Calculated properties

Cs2RbI3 in P-3m1 | r²SCAN+D3(BJ) | E_mix (ref. CsI and RbI, both Pm-3m) 5.961 meV/atom